Simulation summary

compound	symmetry	functional	electron mean free path λ (300 K) [nm]	resistivity due to electron-phonon scattering at room temperature [micro-ohm cm]	electrical resistivity of a square nanowire 8 nm wide at room temperature (r2SCAN, with any SOC correction) [micro-ohm cm]	r2SCAN Drude scattering time τ of electrons at room temperature, including any SOC correction [fs]	resistivity along the most resistive direction divided by that along the least resistive (r²SCAN, any spin-orbit correction included)	phonon-limited resistivity at room temperature along the most conductive direction (r2SCAN, with any spin-orbit correction) [micro-ohm cm]
BaPtIn3	I4mm	the Boltzmann equation for a metal (on r2SCAN's electron-phonon coupling, with PBEsol's spin-orbit correction)	7.6	24.43	37.9	9.3	1.53	21.62